First-principles data

- tetragonal spinel Mn2FeO4: r2SCAN+U magnetic moment per formula unit 4.00 μB